## ZnPt3Mg4 in I4/mmm
r2SCAN results
volume-specific absorption cross-section σ_abs/V of a small sphere in H₂O (400–700 nm): 19 μm²/μm³
volume-specific absorption cross-section σ_abs/V of a small sphere in H₂O (700–1350 nm): 2.9 μm²/μm³

## Pd3IrSr2Sb4 in P-4m2
r2SCAN results
ρ: 8.40 g/cm³

## TaIrZnO6 in P4_2nm, T = 600 K
r2SCAN results
median mean free path of heat-carrying phonons: 17 nm
median heat-carrier speed: 2.8 km/s
τ_median of heat-conducting phonons: 5.0 ps

## Pt7V in I4/mmm
r2SCAN results
ωp: 4.49 eV
rms Fermi velocity ⟨v_F²⟩^(1/2): 3.15 ×10⁵ m/s
λ × ρ0: 8.87 ×10⁻¹⁶ Ω m²
min. plasma freq.: 3.33 eV
max. plasma freq.: 4.97 eV
ρλ along the most favorable axis: 7.52 ×10⁻¹⁶ Ω m²

## Zn5Pd6Co in Immm
r2SCAN results
ωp: 5.66 eV
rms Fermi velocity ⟨v_F²⟩^(1/2): 8.27 ×10⁵ m/s
λ × ρ0: 13.8 ×10⁻¹⁶ Ω m²
min. plasma freq.: 4.85 eV
max. plasma freq.: 6.85 eV
ρλ along the most favorable axis: 9.64 ×10⁻¹⁶ Ω m²

## rutile (titanium dioxide), pair made of F on the O site and Nb on the Ti site (FO–NbTi)
r2SCAN results
remark: sensitive to the host's soft mode
complex binding energy (isolated defects minus complex) for F_O^+1 + Nb_Ti^+1 → (F_O-Nb_Ti)^+2: -0.15 eV

## double perovskite La2LiSbO6
r2SCAN results
C11: 204 GPa
C12: 60.3 GPa
C13: 75.2 GPa
C22: 127 GPa
C23: 65.4 GPa
C33: 167 GPa

## sulvanite-type copper vanadium telluride, temperature: 900, carriers: electrons, doping: 19
r2SCAN results
μe (AMSET, 900 K, second-best axis): 5 cm²/(V s)
polar optical phonon (POP) fraction of intrinsic electron scattering at 900 K: 82 %
1/τ_POP (electrons, pure crystal, 900 K): 78.7 per ps
electron drift mobility μ computed using AMSET at a carrier density of 10¹⁹ cm⁻³ and 900 K: 4 cm²/(V s)
n-type electrical conductivity from AMSET at a carrier density of 10¹⁹ cm⁻³ and T = 900 K: 7 S/cm
n-type PF_max at 900 K (AMSET, best axis): 30.9 μW/(cm K²)

## Sc2Zn15Al2 in R-3m
r2SCAN results
magnitude of e²qQ/h at the Al site: 7.11 MHz
highest-frequency Al NQR line: 2.13 MHz

## In3AlP4 in P-43m, interstitial P
r²SCAN with HSE06 band edges results
number of unpaired electrons (q = +3): 0.00
number of unpaired electrons (q = +1): 0.00
number of unpaired electrons (q = 0): 1
number of unpaired electrons (q = -1): 0.00

## C4H8AgNO2S in P2_12_12_1
r²SCAN with spin–orbit coupling results
energy separation of the spin-split valence bands: 0.00 meV
SOC-induced conduction-band spin splitting: 8 meV

## V2MgO4 in I4_1/amd, at 5 GPa
N12 results
net magnetic moment μ: 0.00 μB/atom

## SrPtMnGe2 in I-4m2
LDA results
remark: doubtful
atomic volume: 18.0 Å3/atom

## alpha-VSr2O4 in I4/mmm
PBEsol+DMFT results
maximum dynamically screened moment of a d shell in the paramagnetic state: 0.683 μ_B
largest instantaneous d-shell magnetic moment: 1.577 μ_B
quasiparticle mass enhancement 1/Z: 2.149

## Ca2ZnAsP in P21/m
r2SCAN results
DOS effective mass md* of the conduction band: 0.53 m₀
effective density of states for electrons at T = 300 K: 9.8e+18 cm⁻³
energy of the next conduction band above the lowest one: 0.62 eV
effective hole mass: 0.40 m₀
density-of-states mass md* for holes: 0.54 m₀
valence-band effective DOS at 300 K: 9.9e+18 cm⁻³

## θ-alumina, Ga interstitial migration, +3 charge state
r2SCAN results
energy barrier for migration along [0 1 0]: 0.69 eV
upper-bound estimate of the (1 0 0) in-plane migration energy barrier: 1.32 eV
upper bound on the 3D migration barrier: 1.41 eV

## ZnCuRuMg in Pmmm, +2.4% isotropic strain within the (001) plane
r2SCAN results
calculated bandgap: 0.00 eV

## BiAgOSe in P4/nmm, -1.5% isotropic strain within the (110) plane
PBEsol results
atomic volume: 18.1 Å3/atom

## Bi4Ni3 in C2/m
r2SCAN results
imaginary part of the dielectric constant due to interband transitions at 0.5 eV: 98
imaginary part of the dielectric constant due to interband transitions at 0.75 eV: 67
imaginary part of the dielectric constant due to interband transitions at 1 eV: 52
imaginary part of the dielectric constant due to interband transitions at 1.25 eV: 37
imaginary part of the dielectric constant due to interband transitions at 1.5 eV: 26
imaginary part of the dielectric constant due to interband transitions at 2 eV: 20

## Ba3O2 (110) in I4_1md, 5.5-Å-thick slab
PBEsol results
average DOS within approximately ±0.2 eV of the Fermi level: 0.539 states/eV per atom

## InHgPTe in R3m, -1.5% isotropic strain within the (10-10) plane
r2SCAN results
average DOS within approximately ±0.2 eV of the Fermi level: 0.019 states/eV per atom
E_strain: 3.995 meV/atom
mean in-plane stress σ∥ (positive = tensile): -1.433 GPa

## Zn4Au5 in Immm
r2SCAN results
worst-axis ρ0λ: 11.0 ×10⁻¹⁶ Ω m²

## BeFe5B2 (102) in I4/mcm
r2SCAN results
WF: 4.70 eV

## CsK2IrO4 in I4/mmm
r²SCAN shifted to the HSE06 gap results
long-wavelength index of refraction: 1.99
ε∞: 3.96
refractive index at a wavelength of 589 nm: 2.12
long-wavelength Δn: 0.440
birefringence at a wavelength of 589 nm: 0.559
photon energy at which the direct absorption coefficient reaches 1 μm⁻¹: 2.71 eV